Calculated properties

Within DFT (r2SCAN), Ti4MoPt3 (P4/mmm) is found to have a cell volume V (Z = 1) of 125.7 Å³. Within r2SCAN+rVV10, monoclinic Sn2AuSiAs3 (Pc) is found to have a cell volume V of 336.1 Å³, a number of formula units Z of 2 and a volume per atom of 24.01 Å³. Within DFT (r2SCAN), VTaNbC3 (P3m1) is found to have a cell volume V (6 atoms) of 62.92 Å³ and a volume per atom of 10.49 Å³. Within DFT (PBE), tetragonal Cu5Mn4SmSi4 (I4/mcm) is found to have a cell volume V of 761.6 Å³, a number of atoms in the cell of 56 and a volume per atom of 13.60 Å³. cubic zinc telluride was studied in PET-MAD-S 1.6 (machine-learned potential), where its cell volume V equals 228.2 Å³ and its number of formula units Z equals 4. Within r2SCAN+rVV10, orthorhombic La2Ge5 (Cmmm) is found to have a cell volume V of 654.1 Å³, a number of atoms in the cell of 28 and a volume per atom of 23.36 Å³. Within r2SCAN+U, tetragonal ferric arsenate (FeAsO4) (I4_1md) is found to have a cell volume V of 236.6 Å³ and a number of atoms in the cell of 24. La4CoTe2 (I4/mmm) was studied in DFT (PBEsol), where its cell volume V equals 412.0 Å³ and its number of formula units Z equals 2. Within BEEF-vdW, antiperovskite SnSr3O is found to have a cell volume V (Z = 1) of 140.6 Å³. trigonal lanthanum yttrium oxide (LaYO3) (P3m1) was studied in CHGNet 0.3.0 (machine-learned potential), where its cell volume V (Z = 1) equals 76.38 Å³. tetragonal LuMgNS (P4/mmm) was studied in PET-OMat-S+D3(BJ) (machine-learned potential), where its cell volume V (Z = 1) equals 60.85 Å³ and its volume per atom equals 15.21 Å³. Within r2SCAN+rVV10, rhombohedral RbCsSe (R-3m) is found to have a cell volume V (hexagonal axes, 18 atoms) of 817.2 Å³ and a volume per atom of 45.40 Å³. monoclinic TiW3S4Te4 (Pm) was studied in r2SCAN+D3(BJ), where its cell volume V (Z = 1) equals 266.9 Å³ and its volume per atom equals 22.24 Å³. cubic Ir6Hf2B (Fm-3m) was studied in DFT (PBE), where its cell volume V equals 531.0 Å³ and its number of atoms in the cell equals 36. Within PBEsol+D3(BJ), wurtzite cadmium telluride (P6_3mc) is found to have a cell volume V (Z = 2) of 132.5 Å³. TaNb3Sn2O12 (P1) was studied in DFT (r2SCAN), where its cell volume V equals 234.2 Å³ and its number of formula units Z equals 1. Within r2SCAN+SOC, tetragonal Na4H3F (I4/mmm) is found to have a cell volume V of 212.0 Å³ and a number of formula units Z of 2. hexagonal ZnCuSr (P-62m) was studied in DFT (r2SCAN), where its cell volume V equals 200.4 Å³ and its number of atoms in the cell equals 9. Within DFT (PBEsol), orthorhombic Ni3ScZr2 (Immm) is found to have a cell volume V of 190.3 Å³ and a number of atoms in the cell of 12. rhombohedral ordered Sn0.2Ge0.1Si0.7 (R3m) was studied in DFT (r2SCAN), where its cell volume V (hexagonal axes, 30 atoms) equals 693.1 Å³. BeAg2SnS4 (I-42m) was studied in PET-OMat-S (machine-learned potential), where its cell volume V equals 344.4 Å³ and its number of atoms in the cell equals 16. Within r2SCANh, monoclinic Al24Ga7AsN32 (Cm) is found to have a cell volume V (128 atoms) of 1367 Å³. CuAuTe3 (C2/c) was studied in DFT (r2SCAN), where its cell volume V (40 atoms) equals 1145 Å³ and its volume per atom equals 28.63 Å³. Within r2SCAN+rVV10, rhombohedral Bi2SrTe4 (R-3m) is found to have a cell volume V (hexagonal axes, 21 atoms) of 751.2 Å³.